{"formula": "BaAgCrTe3", "sg": "P21/m", "xc": "r2SCAN+rVV10", "absolute value of the spin moment μ_S at the Cr site (SOC included) [μB]": 3.24}
{"formula": "HfFe6Ge4Si2", "sg": "P6/mmm", "xc": "r²SCAN", "absolute value of the spin moment μ_S at the Fe site (SOC included) [μB]": 2.44}